r²SCAN predicts that weberite Naples yellow (Ima2) has a wavenumber ν̃ of the most intense IR line of 602 1/cm, an IR intensity of the most intense mode of 1143 km/mol, an infrared intensity sum of 9780 km/mol and a highest polar longitudinal optical phonon frequency of 758 1/cm. r2SCAN+U and HSE06 predicts that Cr₈O₂₁ (P1̄) has a wavenumber ν̃ of the most intense IR line of 759 1/cm, an IR intensity of the most intense mode of 8083 km/mol, an infrared intensity sum of 26681 km/mol and a highest polar longitudinal optical phonon frequency of 1097 1/cm. r²SCAN gives Cu3TeS3Cl (R3m) a wavenumber ν̃ of the most intense IR line of 177 1/cm, an IR intensity of the most intense mode of 344 km/mol, an infrared intensity sum of 707 km/mol and a highest polar longitudinal optical phonon frequency of 354 1/cm. r²SCAN gives BaMgP₂O₇ (barium magnesium pyrophosphate) (P2₁/c) a wavenumber ν̃ of the most intense IR line of 1153 1/cm, an IR intensity of the most intense mode of 768 km/mol, an infrared intensity sum of 6923 km/mol and a highest polar longitudinal optical phonon frequency of 1226 1/cm. r2SCAN+rVV10 and r2SCAN gives SrAl₂Se₄ (Cccm) a wavenumber ν̃ of the most intense IR line of 326 1/cm, an IR intensity of the most intense mode of 711 km/mol, an infrared intensity sum of 2069 km/mol and a highest polar longitudinal optical phonon frequency of 415 1/cm. r2SCAN+rVV10 and r2SCAN predicts that CuGaSnSe₄ (I4̄) has a wavenumber ν̃ of the most intense IR line of 228 1/cm, an IR intensity of the most intense mode of 414 km/mol, an infrared intensity sum of 1062 km/mol and a highest polar longitudinal optical phonon frequency of 258 1/cm. r²SCAN predicts that BaAl₄As₂O₁₂ (I4/m) has a wavenumber ν̃ of the most intense IR line of 525 1/cm, an IR intensity of the most intense mode of 4255 km/mol, an infrared intensity sum of 14504 km/mol and a highest polar longitudinal optical phonon frequency of 869 1/cm. r²SCAN predicts that Li₂SiF₆ (lithium fluorosilicate) (P321) has a wavenumber ν̃ of the most intense IR line of 717 1/cm, an IR intensity of the most intense mode of 950 km/mol, an infrared intensity sum of 3125 km/mol and a highest polar longitudinal optical phonon frequency of 847 1/cm.